First-principles data

Calculations on Ni8La2B2H in Cmm2, #35 with r²SCAN yield a density of 8.13 g/cm^3, a cohesive energy per atom of 4.98 eV per atom and a DOS at the Fermi level of 0.47 per eV per atom.

With r²SCAN, we obtain for corundum-type Nb2Mg4O9 a magnetization M of 0.00 μB/atom.

Calculations on Al4BaTe7 in Pmn2_1, #31 (gap: HSE06, wavelength: 450, thickness: 500) with r2SCAN+rVV10 yield a theoretical Kane energy at the minimum direct band gap of 0.04 eV.

Calculations on CdAg5TlSe4 in Cm, #8 with HSE yield a theoretical VBM–CBM gap of 0.87 eV.

With GGA-PBEsol, we obtain for SnHfGe2O8 in I-4, #82 a density of 7.660 g/cm^3, an average nearest-neighbor distance of 1.838 Å, a length of lattice vector a of 4.834 Å, a lattice constant c of 10.59 Å and a ⟨d_NN⟩ (Sn site, 8-fold coordination) of 2.198 Å.

With r²SCAN, we obtain for Cs2Po in Fm-3m, #225 a formation energy of -1.13 eV per atom.

With PET-OMAD-S+D3(BJ) (machine-learned potential), we obtain for Al2GaAsSb2 in I-4m2, #119 (remark: without LO-TO splitting) a highest phonon wavenumber at q = 0 (without LO–TO splitting) of 353 cm^-1.

Calculations on InTiCl3 in Pnma with r2SCAN+rVV10 yield a density of 3.60 g/cm^3, an energy relative to the most stable decomposition products of 80 meV/atom and a cohesive energy per atom of 3.81 eV per atom.

With RPBE, we obtain for WTaN in P3m1, #156 a V/N of 13.1 Å^3/atom.

With AM05, we obtain for MgGeAs2 in P3m1 a V/N of 26.0 Å^3/atom.

Calculations on Ba2SmTaO6 in R-3 with GGA-PBEsol yield a f-electron excitation energy to the unoccupied bands in the Hubbard-I approximation of 6.1 eV.

With vdW-DF-C09, we obtain for the (100) facet of ordered Ge0.5Si0.5O2 in P-42_1m, #113 (6.5 Å film) (remark: doubtful: it includes the strain energy of another functional's geometry) a surface energy σ of 1.50 J/m².